DFT results

| Formula | Symmetry | Theory | Result |
|---|---|---|---|
| HfNb2TiC4 | R3m | PET-OMat-S (machine-learned potential) | unit cell volume (hexagonal axes) 273.4 Å³; number of atoms in the cell 24; volume per atom 11.39 Å³ |
| BaTiIrGa | F-43m | DFT (PBEsol) | unit cell volume 303.2 Å³; number of formula units Z 4 |
| Pb5HgS3Te3 | P3m1 | TM | unit cell volume (Z = 1) 344.9 Å³ |
| ScInGaN3 | Cm | DFT (PBE) | unit cell volume 337.0 Å³; number of formula units Z 4 |
| NbRuBe | Pmma | r2SCAN meta-GGA | unit cell volume (18 atoms) 233.8 Å³ |
| YbPdBi | F-43m | r2SCAN meta-GGA | unit cell volume (12 atoms) 301.1 Å³ |
| FeGaGe | Fddd | DFT (PBE) | unit cell volume 697.0 Å³; number of formula units Z 16 |
| HfSnGe4Si2O16 | Cm | DFT (PBE) | unit cell volume (Z = 2) 485.5 Å³; volume per atom 10.12 Å³ |
| Mg5ZnSe2Te4 | P3m1 | DFT (PBEsol) | unit cell volume (12 atoms) 359.0 Å³ |
| TlCuTiS3 | P21/m | HSE06 hybrid DFT | unit cell volume (12 atoms) 249.1 Å³ |
| CuIn3N2S2 | P-4m2 | HISS | unit cell volume 142.9 Å³; number of formula units Z 1; volume per atom 17.87 Å³ |
| CaAuAl2 | Cmcm | r2SCAN meta-GGA | unit cell volume (16 atoms) 321.3 Å³ |
| Rh2IrO6 | P42/mnm | r2SCAN meta-GGA | unit cell volume 188.1 Å³; number of formula units Z 2 |
| GaAlAsSb | P3m1 | r2SCAN+D3(BJ) | unit cell volume 101.8 Å³; number of formula units Z 1; volume per atom 25.46 Å³ |
| ε-Ti2N | P42/mnm | r2SCAN+rVV10 | unit cell volume (6 atoms) 73.20 Å³ |
| Sr2BiNbO6 | P4/mmm | MACE-MPA-0 (machine-learned potential) | unit cell volume (Z = 1) 155.6 Å³; volume per atom 15.56 Å³ |
| CuAl3 | R-3m | DFT (PBEsol) | unit cell volume (hexagonal axes) 177.7 Å³; number of atoms in the cell 12; volume per atom 14.81 Å³ |
| Mn2Al13 | P-1 | r2SCAN meta-GGA | unit cell volume (15 atoms) 233.7 Å³; volume per atom 15.58 Å³ |
| Ta3VO10 | Pm | PET-OMAD-S (machine-learned potential) | unit cell volume 186.4 Å³; number of atoms in the cell 14 |
| CdC6O4N2H2 | P21/c | r2SCAN+rVV10 | unit cell volume 641.4 Å³; number of atoms in the cell 60; volume per atom 10.69 Å³ |
| NbW2Al | Fm-3m | DFT (PBE) | unit cell volume (Z = 4) 260.0 Å³; volume per atom 16.25 Å³ |
| Sc4S4TeSe | C2/m | HISS+SOC | unit cell volume 478.9 Å³; number of formula units Z 2; volume per atom 23.95 Å³ |
| CsCo2InCl8 | R-3 | r2SCAN+U+rVV10 | unit cell volume (hexagonal axes) 940.3 Å³; number of atoms in the cell 36 |
| B1 strontium telluride | - | MS2 | unit cell volume (8 atoms) 298.2 Å³ |
| ZrTaN2 | P4/mmm | r2SCAN+rVV10 | unit cell volume (4 atoms) 44.84 Å³ |
| Rb2Pt | Fm-3m | r2SCAN meta-GGA | unit cell volume (12 atoms) 485.4 Å³ |
| Cd2Ni3O8 | C2/m | r2SCAN+U+rVV10 | unit cell volume 276.4 Å³; number of formula units Z 2 |
| Ba2HoTaO6 | I4/m | r2SCAN meta-GGA | unit cell volume 299.8 Å³; number of atoms in the cell 20 |
| ordered Ba0.5Sr0.5Sn0.5Ge0.5 | Amm2 | PET-OMat-S (machine-learned potential) | unit cell volume 281.4 Å³; number of atoms in the cell 8 |
| TaMoS4 | Pmma | r2SCAN+D3(BJ) | unit cell volume (12 atoms) 224.5 Å³; volume per atom 18.71 Å³ |
| zinc-blende InSb | F-43m | AM05 | unit cell volume (8 atoms) 279.5 Å³ |
| MoGeSi | I4mm | r2SCAN meta-GGA | unit cell volume (6 atoms) 85.13 Å³ |